First-principles data

Compound  Symmetry  Case  Theory  Result
Sn2Si4C3Ge3  Pmm2  +2% biaxial strain in the (010) plane, other dimensions held  HSE06  calculated band-gap energy 0.47 eV
hexagonal ZnNi2Hf  P6_3/mmc  -  r²SCAN  ΔHf -0.43 eV per atom
orthorhombic IrCrTe  Cmcm  -  r2SCAN+rVV10  shear modulus G 40.4 GPa; elastic modulus (E) 95.9 GPa; negative ratio of transverse to axial strain 0.19; mass density 10 g/cc; bulk modulus of elasticity 39.1 GPa; universal anisotropy index (5G_V/GR + KV/KR − 6) 3.4
tetragonal TlRb2Br5  I4mm  -  r2SCAN+rVV10 shifted to the HSE06 gap  calculated E_onset − Eg 0.26 eV; energy at which direct absorption first reaches 10 per micrometre 2.88 eV; α_direct at λ = 589 nm 0.00 per μm; ideal solar cell efficiency for a 0.5 μm thick absorber with direct absorption only 12.9 %